Calculated properties

r²SCAN run on HgAg₂GeTe₄ (space group I4̄2m, #121), ε_biax = +1.5% in the (100) plane finished: lowest optical phonon at the zone centre (negative if imaginary) = 22.30 cm⁻¹
r2SCAN+rVV10 run on LuPS₄ (space group P1̄, #2) finished: mean electron mass = 0.88 m_e
r²SCAN run on RhAc₂CaO₆ (space group P2₁/c, #14) finished: hole mass (along b) = 3.8 m_e, hole mass (at 10° from [10−1]) = 4.8 m_e, hole mass (at 25° from [101]) = 16 m_e
r2SCAN+rVV10 run on SnZn₃Se₅ (space group R3m, #160) finished: net moment = 0.00 μB/atom